Simulation summary

When Ca₅Mn₃O₂₄Tc₈ (space group R3, rhombohedral) is calculated with r2SCAN meta-GGA, the conventional cell volume (hexagonal axes, 120 atoms) is 1374 Å³ and the volume per atom is 11.45 Å³. We ran r2SCAN meta-GGA on HgZr2TiS6 (space group P-3m1) and found that its conventional cell volume (20 atoms) is 478.2 Å³. We ran DFT (PBE) on Cu₂LiSe₄Ta (space group Pma2, orthorhombic) and found that its conventional cell volume (16 atoms) is 395.0 Å³. When zinc blende gallium nitride (space group F4̄3m, cubic) is calculated with GFN1-xTB (tight binding), the conventional cell volume is 103.3 Å³ and the number of atoms in the cell is 8.